Calculated properties

Compound, Symmetry, Theory, Elastic shear modulus [GPa], Young's modulus E [GPa], Poisson's ratio ν, Calculated density [g/cm^3], B [GPa], Universal anisotropy index A^U
Zr3InC, Cmcm, r²SCAN, 83.9, 207, 0.23, 6.94, 127, 0.17